Computed values

Calculations on Ba₂CuLiO₄ (space group P4/mmm) with HSEsol yield a cell volume V of 117.5 Å³ and a number of formula units Z of 1.
Calculations on S₇TeW₃Zr (space group P3m1) with GFN1-xTB (tight binding) (remark: doubtful: it relaxed to a cell whose proportions differ from the given one's by over 8%) yield a cell volume V of 219.2 Å³, a number of formula units Z of 1 and a volume per atom of 18.27 Å³.
Calculations on BrF₃ (space group Cmc2₁) with r²SCAN yield a cell volume V (16 atoms) of 256.3 Å³.
Calculations on IrSn2 (space group Fm-3m) with r²SCAN yield a cell volume V of 258.3 Å³ and a number of atoms in the cell of 12.